SCAN+rVV10 gives a neutral missing tantalum atom (VTa) (next to 2 Ta and 6 W) in Mo1 Ta3 W3 (R3m) (28 atoms/cell) a density of states within about 0.4 eV of the Fermi level of 0.644 states/eV per atom.
optB86b-vdW predicts that zirconium incorporated on the hafnium sublattice (ZrHf) (site 1 of 2) in Hf2 N3 Ti1 (P2₁/m) (25% Zr-doped) has a density of states within about 0.4 eV of the Fermi level of 0.365 states/eV per atom.
PBEsol predicts that Ga6N3P2As (Pm) has a density of states within about 0.4 eV of the Fermi level of 0.042 states/eV per atom.
PBEsol predicts that iron incorporated on the cobalt sublattice (FeCo) in Co1 Mg2 Ru1 Sb2 (C2/c) (1/4 substitution) has a density of states within about 0.4 eV of the Fermi level of 0.613 states/eV per atom, a spin polarisation near the Fermi level of -2.41 %, a net spin moment of the cell of 2.227 μB and a largest spin moment on one atom of 1.327 μB.
r2SCAN+SOC gives silver incorporated on the hafnium sublattice (AgHf) in Co1 Hf1 Si1 (Pnma) (1/8 substitution) a density of states within about 0.4 eV of the Fermi level of 0.642 states/eV per atom.
r2SCAN gives lithium incorporated on the magnesium sublattice (LiMg) (next to 2 Au, 8 Mg and 2 Pd) in Au2 Mg8 Pd1 (Immm) (1/32 substitution) a density of states within about 0.4 eV of the Fermi level of 0.327 states/eV per atom.
r2SCAN gives Ta2GaC MAX phase (P63/mmc) a density of states within about 0.4 eV of the Fermi level of 0.337 states/eV per atom.
TM predicts that Mo3WIr2Cu2 (C222) has a density of states within about 0.4 eV of the Fermi level of 0.946 states/eV per atom.